Simulation summary

r²SCAN predicts that intermetallic Ca2Pt4Ga3Sn (P-4m2) has a permittivity at 633 nm (ε1) of -12 and a permittivity at 633 nm (ε2) of 18.
r²SCAN predicts that PrPd2As2 (praseodymium palladium arsenide) (I4/mmm) has a permittivity at 633 nm (ε1) of 0.72 and a permittivity at 633 nm (ε2) of 13.
r²SCAN gives intermetallic Pd8AgZn2 (C2/m) a permittivity at 633 nm (ε1) of -9.9 and a permittivity at 633 nm (ε2) of 19.
r²SCAN predicts that Li2AgPb (F-43m) has a permittivity at 633 nm (ε1) of -3.2 and a permittivity at 633 nm (ε2) of 2.1.
r²SCAN predicts that ScVSi (scandium vanadium silicide) (P4/nmm) has a permittivity at 633 nm (ε1) of 4.1 and a permittivity at 633 nm (ε2) of 22.
r²SCAN predicts that CaAg2Al (Pnma) has a permittivity at 633 nm (ε1) of -11 and a permittivity at 633 nm (ε2) of 20.
r²SCAN gives intermetallic Ca2Pt2Au (Immm) a permittivity at 633 nm (ε1) of -3.3 and a permittivity at 633 nm (ε2) of 12.
r²SCAN predicts that intermetallic CrFe2Zn (Cmm2) has a permittivity at 633 nm (ε1) of -2.0 and a permittivity at 633 nm (ε2) of 26.
r²SCAN predicts that ZrPt2Al4 (Pnma) has a permittivity at 633 nm (ε1) of 4.2 and a permittivity at 633 nm (ε2) of 20.
r²SCAN predicts that Ti2GeH (I4/mcm) has a permittivity at 633 nm (ε1) of 4.1 and a permittivity at 633 nm (ε2) of 20.
r²SCAN gives HfSbAs (P4/nmm) a permittivity at 633 nm (ε1) of 9.6 and a permittivity at 633 nm (ε2) of 29.
r²SCAN gives intermetallic SrScHfPt2 (I-4m2) a permittivity at 633 nm (ε1) of 3.2 and a permittivity at 633 nm (ε2) of 13.
r²SCAN gives LaMg2Pt (Cmcm) a permittivity at 633 nm (ε1) of -4.4 and a permittivity at 633 nm (ε2) of 23.
r²SCAN predicts that La2ScP3 (lanthanum scandium phosphide) (P-3m1) has a permittivity at 633 nm (ε1) of 9.1 and a permittivity at 633 nm (ε2) of 9.6.
r²SCAN gives intermetallic La4AgAu3 (Pm) a permittivity at 633 nm (ε1) of -7.9 and a permittivity at 633 nm (ε2) of 14.
r²SCAN predicts that intermetallic Pd2Pt3Ag (P-3m1) has a permittivity at 633 nm (ε1) of -18 and a permittivity at 633 nm (ε2) of 18.
r²SCAN gives Sr2Zn3In4Al (P-4m2) a permittivity at 633 nm (ε1) of -4.3 and a permittivity at 633 nm (ε2) of 26.
r²SCAN predicts that intermetallic AuZn2 (Cmcm) has a permittivity at 633 nm (ε1) of -13 and a permittivity at 633 nm (ε2) of 18.
r²SCAN predicts that intermetallic Hf4CoCu (P4/mmm) has a permittivity at 633 nm (ε1) of 2.8 and a permittivity at 633 nm (ε2) of 22.
r²SCAN gives intermetallic Ti2RuZn (P4/mmm) a permittivity at 633 nm (ε1) of 2.3 and a permittivity at 633 nm (ε2) of 28.
r2SCAN+rVV10 predicts that Ba4LaS5 (barium lanthanum sulfide) (I4/m) has a permittivity at 633 nm (ε1) of 2.9 and a permittivity at 633 nm (ε2) of 0.24.
r²SCAN gives intermetallic KIrIn3 (Pm-3m) a permittivity at 633 nm (ε1) of 16 and a permittivity at 633 nm (ε2) of 13.
r²SCAN gives intermetallic Hf3Zr2Pt2 (C2/m) a permittivity at 633 nm (ε1) of -0.66 and a permittivity at 633 nm (ε2) of 22.
r²SCAN gives intermetallic Pt3In2Ga2 (C2/m) a permittivity at 633 nm (ε1) of -8.0 and a permittivity at 633 nm (ε2) of 11.
r²SCAN predicts that BaAu3Si2 (barium gold silicide) (C2/m) has a permittivity at 633 nm (ε1) of -1.4 and a permittivity at 633 nm (ε2) of 20.
r2SCAN+rVV10 gives TiTa2Se6 (titanium tantalum selenide) (C2/m) a permittivity at 633 nm (ε1) of 0.04 and a permittivity at 633 nm (ε2) of 5.3.
r²SCAN gives intermetallic Zr2PtAu (P21/m) a permittivity at 633 nm (ε1) of -0.65 and a permittivity at 633 nm (ε2) of 18.
r²SCAN predicts that Zr3SnC2 (zirconium tin carbide) (P63/mmc) has a permittivity at 633 nm (ε1) of 1.8 and a permittivity at 633 nm (ε2) of 18.
r²SCAN predicts that Pd7Ag (Fm-3m) has a permittivity at 633 nm (ε1) of -13 and a permittivity at 633 nm (ε2) of 17.
r²SCAN predicts that Ni4AlAs3 (nickel aluminum arsenide) (P-6m2) has a permittivity at 633 nm (ε1) of -5.2 and a permittivity at 633 nm (ε2) of 18.
r²SCAN predicts that intermetallic La2AgSn (P4/mmm) has a permittivity at 633 nm (ε1) of -2.1 and a permittivity at 633 nm (ε2) of 16.
r²SCAN predicts that intermetallic YPtAl4 (Cmcm) has a permittivity at 633 nm (ε1) of -3.1 and a permittivity at 633 nm (ε2) of 24.